DFT-r2SCAN gives ZrTi2Mn (Immm) an elastic shear modulus of 63.5 GPa, a modulus of elasticity in tension of 164 GPa, a Poisson's coefficient ν of 0.29, a theoretical density of 6.00 g/cm^3, an incompressibility K of 132 GPa and an A^U of 0.29. DFT-r2SCAN gives SrRhTeO6 (P312) a Rh 4d orbital occupancy per atom of 6.9, a centre of gravity of the occupied Rh 4d states with respect to the top of the valence band of -3.24 eV, a Te 5s orbital occupancy per atom of 0.8, a centre of gravity of the occupied Te 5s states with respect to the top of the valence band of -10.13 eV, a Te 5p orbital occupancy per atom of 1.2 and a centre of gravity of the occupied Te 5p states with respect to the top of the valence band of -6.24 eV. DFT-r2SCAN gives FeCo3 (Imma) a plasma energy ħω_p of 6.87 eV, an rms band velocity at the Fermi level of 5.61 ×10⁵ m/s, a figure of merit ρ0λ of 7.56 ×10⁻¹⁶ Ω m², a lowest plasma frequency ωp of 6.33 eV, a largest intraband plasma frequency of 7.14 eV and a product of resistivity and electron mean free path along the most favourable axis of 6.34 ×10⁻¹⁶ Ω m². MACE-MPA-0 (machine-learned potential) gives Zr5W (C2/m) a formation enthalpy of 0.1 eV atom⁻¹.